Q: What does G0W0 from r2SCAN give for cubic HgRb₂AsBr₆ (Fm3̄m)?
A: The G0W0 band narrowing at the Fermi level (r2SCAN starting point) is -4 %, the occupied bandwidth from G₀W₀ on top of r²SCAN is 7.45 eV and the quasiparticle renormalization factor Z at E_F from G₀W₀ on top of r²SCAN is 0.684.